First-principles data

formula, symmetry, theory, valence-band spin splitting [meV], VB spin-splitting coefficient α [eV Å], energy separation of the spin-split conduction bands [meV], k-linear conduction-band spin-splitting coefficient [eV Å]
triclinic LiGeSe2, P-1, r2SCAN with spin–orbit coupling, 0.00, 0.00, 0.00, 0.00
orthorhombic RbKZnH4, Cmcm, r2SCAN with spin–orbit coupling, 0.00, 0.00, 0.00, 0.00
monoclinic LaICl2, P2_1/m, r2SCAN with spin–orbit coupling, 0.00, 0.00, 0.00, 0.00
anorthite (CaAl2Si2O8), P-1, r2SCAN with spin–orbit coupling, 0.00, 0.00, 0.00, 0.00